Calculations on ordered In0.5Ga0.5N (space group Pmc21) (evaluated at temperature T = 600 K) with r²SCAN yield a median free path of the heat carriers of 98 nm, a median phonon group velocity (heat-carrying modes) of 3.0 km/s and a thermal-conductivity-weighted median phonon lifetime of 29 ps. With r²SCAN, we obtain for the (100) surface plane of La3NiPd (space group C2/m) (terminated by La over Pd) a surface energy per unit area of 0.58 J/m2. With r2SCAN+rVV10, we obtain for BiRb2SbSn2 (space group P3m1) an energy separation between the two highest valence bands of 0.33 eV. With r2SCAN+rVV10, we obtain for Pm-3m LaPd3(110) on P42/nmc HfO2(100) a shortest film–substrate distance of 2.28 Å and a dipole potential step across the interface of 0.94 eV. With GGA-PBEsol, we obtain for CuNa2S4Sb (space group I-42m) a lowest zone-centre optic mode frequency (negative when imaginary) of 70.00 cm-1. Calculations on Lu2Zr2Se7 (space group Fd-3m) with HSE yield an enthalpy of formation of -1.49 eV per atom. With evGW@r2SCAN, we obtain for rock-salt MgS (space group Fm-3m) a calculated smallest valence-to-conduction band gap at the same k-point of 6.061 eV. Calculations on ordered Ga0.25Al0.75P0.25As0.75 (space group Amm2) (ε_biax = +1.5% in the (001) plane) with HSE yield a calculated VBM–CBM gap of 1.84 eV. With HSE, we obtain for Au3Y4Zn (space group P4/mmm) an enthalpy of formation of -0.79 eV per atom. Calculations on C1b MnPtSb with the RPA on formation and cohesion (on r2SCAN's orbitals) (remark: from α-Mn) yield a RPA formation energy of -0.555 eV per atom. With r2SCAN with the gap of HSE06, with independent particles, we obtain for AgBaFSe (space group P4/nmm) a n_max at 633 nm of 2.45. With r²SCAN, we obtain for BaCa4Ag5 (space group P4/mmm) an EFG tensor eigenvalue V_zz for Ba of -10.3 ×10²¹ V/m², an EFG asymmetry parameter η at the Ba site of 0.00, an absolute value of the nuclear quadrupole coupling constant of barium of 58.9 MHz and a Ba NQR frequency ν_NQR (highest line) of 29.5 MHz. Calculations on Ca2MgTe3 (space group Immm) with HSE yield a volume per atom of 30.4 A^3/atom. With HSE, we obtain for Zn2FeTa2O8 (space group C2/c) a largest magnitude of the magnetisation integrated over one Fe-centred atomic sphere of 3.45 μ_B. Calculations on AgF5Zn (space group P-1) with HSE yield a calculated VBM–CBM gap of 1.43 eV. Calculations on an ultrathin sheet of B2O6U (space group C2) (1-layer-thick film) with r2SCAN+D4 yield an energy of cleavage of 0.35 J/m2. With GGA-PBEsol, we obtain for the neutral Ir vacancy (site 3 of 3) in Ir3NiSi2 (space group P-4m2) (24-atom cell, μ_i = μ_i(pure element)) a defect formation energy of 1.87 eV. Calculations on PdRu2Sc8 (space group Imm2) with r²SCAN yield an unscreened Drude plasma frequency ħω_p of 1.87 eV, a minimum Drude plasma frequency over polarization directions of 1.29 eV, a lowest bulk plasmon energy of 12.26 eV, an α_s (opaque sample) of 48 %, a light transmittance τ_v of a 10 nm layer of 24 % and a hyperbolic bandwidth of 0.00 eV. Calculations on InLaZn2 (space group Cmcm) with r²SCAN (remark: metallic, and in good metals electrons carry most of the heat) yield a Pugh's ratio B/G of 1.57, a v_l of 4.10 km/s, a shear sound velocity of 2.41 km/s, an average sound velocity of 2.67 km/s, a θ_D of 283 K and an amorphous limit of the lattice thermal conductivity of 0.63 W/mK. With r²SCAN, we obtain for MoMnIr6 (space group P4/mmm) a DOS(E_F) (with SOC) of 0.63 per eV per atom. With r2SCAN with HSE06 band edges, we obtain for the 4H-SiC(0001)–ZrBi interface (remark: this method failed its lab check) a Φ_Bn of 1.29 eV and a Φ_Bp of 1.85 eV. Calculations on HfIn6La (space group P4/mmm) with r²SCAN (remark: metallic, and in good metals electrons carry most of the heat) yield a Pugh's ratio B/G of 2.31, a v_l of 3.50 km/s, a shear sound velocity of 1.84 km/s, an average sound velocity of 2.05 km/s, a θ_D of 211 K and an amorphous limit of the lattice thermal conductivity of 0.47 W/mK. With r2SCAN with spin–orbit coupling, we obtain for InPd9V2 (space group P4/mmm) a MAE density of -0.17 MJ/m³ and an anisotropy energy E_ani of -0.098 meV per magnetic atom. Calculations on CeClO4Sb (space group C2/m) with r²SCAN yield a shortest Sb–O bond length of 1.88 Å, a shortest Ce–O bond length of 2.13 Å and a shortest Ce–Cl bond length of 2.79 Å.